Computed values

[r²SCAN+rVV10] BaY2Te4 (#63), at a temperature of 300 K: lattice thermal conductivity = 1.3 W/m-K, κL (isotopically pure) = 1.3 W/m-K, κ_lat (grain size 100 nm) = 1.0 W/m-K, lattice thermal diffusivity = 1.1 mm²/s, ρc_v = 1.14 MJ/(m³ K), heat-capacity-weighted anharmonic linewidth (% of frequency) = 2.2
[r2SCAN meta-GGA] ordered BeSiAs1.5P0.5 (#5), at a temperature of 600 K: phonon thermal conductivity along the a axis = 38 W/m-K, lattice thermal conductivity along [010] = 37 W/m-K, LTC along the c-axis = 36 W/m-K
[r2SCAN meta-GGA] LiCa2SiN3 (P21/c), at 300 K: phonon thermal conductivity along the a axis = 2.6 W/m-K, lattice thermal conductivity along [010] = 3.3 W/m-K, LTC along the c-axis = 4.5 W/m-K
[r2SCAN meta-GGA] Gd6IrO12 (#148), at a temperature of 300 K: phonon thermal conductivity along the a axis = 4.3 W/m-K, lattice thermal conductivity along [010] = 4.3 W/m-K, LTC along the c-axis = 5.4 W/m-K
[r²SCAN+U] CoCrSbO6 (#102), at a temperature of 300 K: lattice thermal conductivity = 21 W/m-K, κL (isotopically pure) = 22 W/m-K, κ_lat (grain size 100 nm) = 12 W/m-K, lattice thermal diffusivity = 7.3 mm²/s, ρc_v = 2.92 MJ/(m³ K), heat-capacity-weighted anharmonic linewidth (% of frequency) = 0.86
[r²SCAN+U] NiPt2O6 (#162), at a temperature of 300 K (remark: metallic, and in good metals electrons carry most of the heat; the lattice part leaves out scattering by electrons, so may be too high): lattice thermal conductivity = 21 W/m-K, κL (isotopically pure) = 21 W/m-K, κ_lat (grain size 100 nm) = 12 W/m-K, lattice thermal diffusivity = 7.2 mm²/s, ρc_v = 2.86 MJ/(m³ K), heat-capacity-weighted anharmonic linewidth (% of frequency) = 0.64
[r²SCAN+rVV10] KMnAs (#129), at a temperature of 300 K: phonon thermal conductivity along the a axis = 7.3 W/m-K, lattice thermal conductivity along [010] = 7.3 W/m-K, LTC along the c-axis = 2.2 W/m-K
[r2SCAN meta-GGA] MgSc2SnO6 (#146), at a temperature of 600 K: lattice thermal conductivity = 5.1 W/m-K, κL (isotopically pure) = 5.1 W/m-K, κ_lat (grain size 100 nm) = 3.6 W/m-K, lattice thermal diffusivity = 1.5 mm²/s, ρc_v = 3.34 MJ/(m³ K), heat-capacity-weighted anharmonic linewidth (% of frequency) = 3.2
[r2SCAN meta-GGA] CaYRh2Zn (#44), at a temperature of 600 K (remark: metallic, and in good metals electrons carry most of the heat; the lattice part leaves out scattering by electrons, so may be too high): phonon thermal conductivity along the a axis = 1.9 W/m-K, lattice thermal conductivity along [010] = 1.5 W/m-K, LTC along the c-axis = 1.5 W/m-K
[r2SCAN meta-GGA] Ba3Ge2B6O16 (#2), at a temperature of 600 K: lattice thermal conductivity = 1.3 W/m-K, κL (isotopically pure) = 1.3 W/m-K, κ_lat (grain size 100 nm) = 1.2 W/m-K, lattice thermal diffusivity = 0.44 mm²/s, ρc_v = 2.94 MJ/(m³ K), heat-capacity-weighted anharmonic linewidth (% of frequency) = 5.9
[r²SCAN+rVV10] Ga2Te2S (#9), at a temperature of 600 K: lattice thermal conductivity = 1.9 W/m-K, κL (isotopically pure) = 1.9 W/m-K, κ_lat (grain size 100 nm) = 1.3 W/m-K, lattice thermal diffusivity = 1.3 mm²/s, ρc_v = 1.43 MJ/(m³ K), heat-capacity-weighted anharmonic linewidth (% of frequency) = 3.2
[r2SCAN meta-GGA] TiAs2O7 (#14), at a temperature of 600 K: phonon thermal conductivity along the a axis = 2.0 W/m-K, lattice thermal conductivity along [010] = 1.6 W/m-K, LTC along the c-axis = 1.6 W/m-K
[r²SCAN+rVV10] Ba2GaGeN (#11), at a temperature of 300 K: lattice thermal conductivity = 2.8 W/m-K, κL (isotopically pure) = 2.8 W/m-K, κ_lat (grain size 100 nm) = 1.9 W/m-K, lattice thermal diffusivity = 1.9 mm²/s, ρc_v = 1.45 MJ/(m³ K), heat-capacity-weighted anharmonic linewidth (% of frequency) = 2.1
[r2SCAN meta-GGA] CuGa2AsS2 (#119), at a temperature of 600 K: lattice thermal conductivity = 4.4 W/m-K, κL (isotopically pure) = 4.5 W/m-K, κ_lat (grain size 100 nm) = 2.6 W/m-K, lattice thermal diffusivity = 2.2 mm²/s, ρc_v = 2.03 MJ/(m³ K), heat-capacity-weighted anharmonic linewidth (% of frequency) = 4.1
[r2SCAN meta-GGA] Y2MoO6 (#15), at a temperature of 300 K: phonon thermal conductivity along the a axis = 2.8 W/m-K, lattice thermal conductivity along [010] = 2.5 W/m-K, LTC along the c-axis = 3.5 W/m-K
[r2SCAN meta-GGA] Zr2Ni2AlSb (#122), at a temperature of 600 K: phonon thermal conductivity along the a axis = 6.1 W/m-K, lattice thermal conductivity along [010] = 6.1 W/m-K, LTC along the c-axis = 5.6 W/m-K
[r²SCAN+U] BiFeSbO6 (#149), at a temperature of 300 K (remark: metallic, and in good metals electrons carry most of the heat; the lattice part leaves out scattering by electrons, so may be too high): lattice thermal conductivity = 5.3 W/m-K, κL (isotopically pure) = 5.3 W/m-K, κ_lat (grain size 100 nm) = 3.6 W/m-K, lattice thermal diffusivity = 2.0 mm²/s, ρc_v = 2.62 MJ/(m³ K), heat-capacity-weighted anharmonic linewidth (% of frequency) = 2.0
[r²SCAN+rVV10] Bi2SnTe4 (#166), at a temperature of 300 K: lattice thermal conductivity = 1.2 W/m-K, κL (isotopically pure) = 1.2 W/m-K, κ_lat (grain size 100 nm) = 0.93 W/m-K, lattice thermal diffusivity = 0.97 mm²/s, ρc_v = 1.20 MJ/(m³ K), heat-capacity-weighted anharmonic linewidth (% of frequency) = 3.0
[r²SCAN+rVV10] ZrSnSeS3 (#31), at a temperature of 300 K: phonon thermal conductivity along the a axis = 4.6 W/m-K, lattice thermal conductivity along [010] = 3.1 W/m-K, LTC along the c-axis = 0.88 W/m-K
[r2SCAN meta-GGA] Sr3CoON2 (#123), at a temperature of 300 K: lattice thermal conductivity = 5.5 W/m-K, κL (isotopically pure) = 5.6 W/m-K, κ_lat (grain size 100 nm) = 4.0 W/m-K, lattice thermal diffusivity = 2.8 mm²/s, ρc_v = 1.99 MJ/(m³ K), heat-capacity-weighted anharmonic linewidth (% of frequency) = 3.1
[r2SCAN meta-GGA] CuInSiS4 (I-4), at 300 K: phonon thermal conductivity along the a axis = 6.9 W/m-K, lattice thermal conductivity along [010] = 6.9 W/m-K, LTC along the c-axis = 9.7 W/m-K
[r²SCAN+U] hexagonal LiMnBO3, at a temperature of 300 K: phonon thermal conductivity along the a axis = 6.3 W/m-K, lattice thermal conductivity along [010] = 6.3 W/m-K, LTC along the c-axis = 17 W/m-K
[r2SCAN meta-GGA] CaPdF4 (I4/mcm), at 600 K: lattice thermal conductivity = 3.1 W/m-K, κL (isotopically pure) = 3.1 W/m-K, κ_lat (grain size 100 nm) = 2.6 W/m-K, lattice thermal diffusivity = 1.0 mm²/s, ρc_v = 2.96 MJ/(m³ K), heat-capacity-weighted anharmonic linewidth (% of frequency) = 5.8
[r2SCAN meta-GGA] AgNbS3 (Cmcm), at 300 K: lattice thermal conductivity = 4.8 W/m-K, κL (isotopically pure) = 4.9 W/m-K, κ_lat (grain size 100 nm) = 4.2 W/m-K, lattice thermal diffusivity = 2.4 mm²/s, ρc_v = 1.99 MJ/(m³ K), heat-capacity-weighted anharmonic linewidth (% of frequency) = 4.5